Calculated properties

- TiZrSi₂ [Pmm2]: MACE-MPA-0 (machine-learned potential) unit cell volume 66.26 Å³, number of formula units Z 1
- Al₄Mo [I4/m]: DFT (r2SCAN) unit cell volume 150.5 Å³, number of formula units Z 2
- 18R-ZnS [R3m]: Stillinger-Weber (force field) volume of the conventional unit cell (hexagonal axes, 36 atoms) 711.0 Å³
- Zn₆MgGe₄TeO₁₈ [P3]: DFT (PBEsol) conventional cell volume (30 atoms) 304.8 Å³